Calculated properties

With r2SCAN+rVV10, we obtain for Nb2MoS6 (space group C2/m, no. 12) a single-layer work function Φ of 5.82 eV, a monolayer thickness excluding van der Waals radii of 3.22 Å, a repeat distance per layer in the bulk of 6.06 Å and a closest interlayer contact distance of 3.50 Å.

With r2SCAN+rVV10, we obtain for UZrS4 (space group C2/m, no. 12) a single-layer work function Φ of 5.33 eV, a net moment μ_net of the free-standing layer of 2 μB per formula unit, a monolayer thickness excluding van der Waals radii of 2.83 Å, a relaxation strain of the exfoliated layer of -0.2 %, a repeat distance per layer in the bulk of 5.85 Å and a closest interlayer contact distance of 3.74 Å.